Task: estimate the r2SCAN+rVV10 result for PbSe2 (I4/mcm, tetragonal).
Answer: percent change of axes for 1 percent of volume (a) 0.26 and percent change of axes for 1 percent of volume (c) 0.47

Task: estimate the GGA-PBEsol result for Sn2Nb (I4/mcm, tetragonal).
Answer: lowest optical phonon at the zone centre (negative if imaginary) 92.45 cm⁻¹

Q: What does r²SCAN give for Sr2CaAg9 (R-3m)?
A: The states at the Fermi level is 0.34 per eV per atom.

Q: What does r2SCAN+rVV10 give for Cs4SiTe4 (P-43n, cubic)?
A: The calculated least direct gap is 2.30 eV and the calculated band gap with spin-orbit coupling is 2.19 eV.

As measured, CaCN2 (R-3m) has a formation enthalpy of -350.6 kJ/mol (F5_1, 298 K).
Q: What does r²SCAN give for CaCN2 (R-3m, rhombohedral)?
A: The formation energy is -1.0 eV/atom.

Q: What does HSE06 give for a Sr3BO3P(11-24) slab (P63/mmc, hexagonal) (O termination above Sr, from the bulk band edges)?
A: The surface electron affinity is -0.4 eV.

Task: estimate the r²SCAN result for In2Ag2La (I4/mmm, tetragonal).
Answer: interband ε2 (3 eV) 8.8 and interband ε2 (5 eV) 7.5

Q: What does r²SCAN give for La3Si4 (Immm, orthorhombic)?
A: The absorption of a small sphere in water (400 to 700 nm) is 15 μm²/μm³ and the absorption of a small sphere in water (700 to 1350 nm) is 5.7 μm²/μm³.

Q: What does r2SCAN+rVV10 give for I-42d zinc tin arsenide (110) grown on P21/c tricalcium tungstate (10-1)?
A: The work of separation is 1.12 J/m², the shortest distance across is 1.95 Å and the interface dipole is 1.01 eV.

Q: What does r²SCAN give for Ag2HgSiSeS3 (Cm) (remark: without LO-TO splitting)?
A: The highest zone-center phonon frequency is 502 cm-1.

Task: estimate the r²SCAN result for NpSi (Cmcm, orthorhombic).
Answer: formation energy -0.6 eV/atom

Task: estimate the r²SCAN result for Ag5IF4 (C2/m, monoclinic).
Answer: hole mass (along b) 0.33 m_e, hole mass (at 16° from a) 4.0 m_e and hole mass (at 16° from the normal to the ab plane) 12 m_e